Computed values

formula; space group; system; method; work function [eV]; experiment
(0001) mercury surface; P6/mmm; outermost layer half a plane of Hg, subsurface 2 Hg; r2SCAN; 4.2; Hg (solid, R-3m): work function 4.49 eV
(101) PrMn2Si2 surface; I4/mmm; outermost layer Pr, subsurface Mn; r2SCAN; 2.7; -
Sc4Ti2C5; C2/m; (20-1) surface; r2SCAN; 2.4; -
(101) ThRh4B4 surface; P42/nmc; outermost layer half a plane of Th2B2, subsurface Rh; r2SCAN; 3.5; -
(110) LiPt7 surface; Fm-3m; -; r2SCAN; 5.0; -
(112) iron distannide surface; I4/mcm; -; r2SCAN; 4.2; -
(410) HfSF surface; P213; -; r2SCAN; 4.1; -
(110) W2Mo surface; I4/mmm; d_slab = 11.1 Å; r²SCAN+SOC; 4.8; -
ScNiP; Pnma; (001) surface, 10.5 Å film; PBEsol; 3.0; -
(10-10) Ti6ON surface; P-31c; -; r2SCAN; 3.2; -
(110) BaLa4Cu4FeO13 surface; P4/m; outermost layer O, subsurface LaO; r2SCAN; 5.0; -
(11-20) FeGa surface; R-3m; outermost layer 2 Ga, subsurface Fe2Ga2; r2SCAN; 4.6; -